DFT results

Ag(001) coating on ZrC(001) (rock salt type)
functional: r2SCAN+rVV10
interfacial work of separation: 1.57 J m-2
work of adhesion W_ad (at most 2γ_metal): 1.57 J m-2
equilibrium wetting angle θ_eq: 78 degrees
interfacial distance: 2.43 Å

SrCa2Bi2 in P-3m1, (10-11) surface, ending in Ca over Bi, from the bulk band edges
functional: HSE
VBM depth below vacuum: 3.4 eV

Ba2ScSnO6 (barium scandium tin oxide) in Fm-3m, #225, neutral interstitial H atom, 30-atom simulation cell
functional: r²SCAN
maximum atomic displacement in the host lattice: 0.247 Å

BaPdPtSb2 (barium palladium platinum antimonide) in I4/mmm, #139
functional: r2SCAN+rVV10
V_zz(Ba): 2.66 ×10²¹ V/m²
η of the EFG at Ba: 0.00
Ba quadrupolar coupling magnitude: 15.2 MHz
highest nuclear quadrupole resonance frequency of barium: 7.58 MHz
V_zz(Pd): 1.63 ×10²¹ V/m²

intermetallic Ca8Mg2Al in Imm2, #44
functional: r²SCAN
interband imaginary permittivity ε″ at 0.5 eV: 82
interband imaginary permittivity ε″ at 0.75 eV: 46
interband imaginary permittivity ε″ at 1 eV: 32
interband imaginary permittivity ε″ at 1.25 eV: 20
interband imaginary permittivity ε″ at 1.5 eV: 14
interband imaginary permittivity ε″ at 2 eV: 7.7

chalcopyrite BeSnAs2 in I-42d, interstitial As, in the growth that favours it most
functional: r2SCAN with HSE06 band edges
energy of defect formation with the Fermi level at the gap centre: 3.41 eV

MgSO4 in Cmcm
functional: r2SCAN+rVV10
mass per unit volume: 3.07 g/cm³
E_hull (compound itself excluded from the hull): -92 meV/atom
cohesive energy: 4.89 eV per atom
expt.: density = 2.96 g/cm³ (orthorhombic); MgSO4 (phase not stated): cohesive energy = 2708.1 kJ/mol (enthalpy of atomisation at 298 K)

intermetallic Mg2NbPd3 in P4/mmm, #123, +2% biaxial (100) strain at constant perpendicular cell length
functional: r²SCAN
min. optical phonon freq. at Γ (imag. as negative): 76.26 1/cm

SnCo2Y2GeC in Cm, #8
functional: r²SCAN
Y 4d PDOS at E_F (states/eV/Y atom): 0.51
Co 3d PDOS at E_F (states/eV/Co atom): 0.68
Sn 5s PDOS at E_F (states/eV/Sn atom): 0.017
Sn 5p PDOS at E_F (states/eV/Sn atom): 0.26
Ge 4s PDOS at E_F (states/eV/Ge atom): 0.021
Ge 4p PDOS at E_F (states/eV/Ge atom): 0.22

intermetallic Zr2PdMn3Al2 in P3m1, #156, spin polarization neglected
functional: GGA-PBEsol
DOS within ~0.2 eV of E_F: 1.089 states/eV per atom
E − E_FM (FM-initialized reference): 16.95 meV per Mn atom

strontium selenate (SrSeO4) in Cmce, #64
functional: r²SCAN
ΔE(VB1–VB2): 0.00 eV

Sr5Co2N4 in P4/ncc, at 300 K
functional: r²SCAN
intragrain lattice thermal conductivity along a for a grain size of 100 nm: 1.5 W/m·K
lattice contribution to the thermal conductivity along b within one grain of size 100 nm: 1.5 W/m·K
κ_L along c in a single 100 nm grain: 1.8 W/m·K

Ga0.8125In0.1875N/Ga0.9375Al0.0625N heterojunction grown on GaN(10−10)
functional: HSE06 with spin–orbit coupling
CBO (Ga0.9375Al0.0625N − Ga0.8125In0.1875N): 0.555 eV
calculated band gap of Ga0.8125In0.1875N: 2.48 eV
calculated band gap of Ga0.9375Al0.0625N: 3.32 eV

VSbP2O8 in P2_1/m, #11, Mössbauer signal from 121Sb nuclei
functional: r²SCAN
Sb isomer shift relative to InSb: -8.25 mm/s
electric quadrupole interaction parameter eQV_zz for antimony: 11.92 mm/s
V_zz(Sb): -27.2 ×10²¹ V/m²
η of the EFG at Sb: 0.28

NaNd2OsO6 in P21/c, at 300 K
functional: r²SCAN
cubic-to-harmonic force ratio in percent at classical thermal displacements: 16
four-phonon share of heat-carrying phonon scattering in per cent: 9
coherences' conductivity κ_C as a percentage of total lattice thermal conductivity: 10

Rb4AgAuSb2 (rubidium silver gold antimonide) in C2/m, #12
functional: r2SCAN+rVV10
average electron effective mass: 0.41 m0